{"formula": "LuCuZnAs2", "sg": "P3m1", "case": "temperature: 900, bands: hse06, carriers: electrons, doping: 19", "xc": "AMSET without the carriers' screening of phonons (r2SCAN's bands fitted to HSE06's, with spin-orbit coupling)", "intrinsic electron–polar-phonon scattering rate at 900 K [per ps]": 107.6, "n-type Seebeck coefficient S (10¹⁹ cm⁻³, 900 K, AMSET) [μV/K]": -253}